DFT results

hexagonal Co$_{2}$Ge [P6$_{3}$/mmc], double counting: fixed, bands: pbesol, kelvin: 600
functional: PBEsol+DMFT at 600 K with a fixed double counting
share of the density of states projected onto magnetic ions at the poorer gap edge in dynamical mean-field theory (0 if there is no gap or a wide band sets it): 0.00 %
site-averaged persistent magnetic moment μ_Co in DMFT: 0.37 Bohr magnetons

KPd$_{2}$P$_{3}$O$_{12}$ [R$\bar{3}$]
functional: r²SCAN
r2SCAN-calculated gap in the absence of spin-orbit effects: 1.64 eV